Computed values

Within PBEsol, hexagonal Gd2O3 in P-3m1 (-0.8% biaxial strain in the (11-20) plane) is found to have a net magnetic moment of 2.80 μB per atom. FeGe<sub>2</sub> (iron digermanide) in I4/mcm, no. 140 (at 3 GPa) was studied in HSE06, where its net magnetic moment equals 0.69 μB per atom.